DFT results

When ZnCu2GeSe2S2 (space group No. 42) is calculated with GW (G₀W₀@r²SCAN), the VBM quasiparticle weight Z is 0.69 and the quasiparticle weight at the conduction band minimum is 0.74.
We ran GW (G₀W₀@r²SCAN) on YbHCl (space group No. 129) and found that its VBM quasiparticle weight Z is 0.47 and its quasiparticle weight at the conduction band minimum is 0.72.